Computed values

At the DFT (PBEsol) level, LaYRu2Co2B4 (space group C222) shows a unit cell volume (20 atoms) of 270.3 Å³.
At the HSE06 hybrid DFT level, Mn₄Fe₂AlPb (space group I4/mmm, No. 139) (remark: doubtful) shows a unit cell volume (16 atoms) of 267.4 Å³.